First-principles data

SnInCu (#216), ε_[100] = +2%, uniaxial | LAK | N(E) within ~0.2 eV of EF: 0.319 states/eV per atom | mean Fermi velocity ⟨vF⟩: 11.48 10⁵ m/s
BiMn2Te (#187) | r2SCAN | wavelength of the dip in reflectivity: 470 nm | reflectivity at the bottom of the spectral dip: 45 %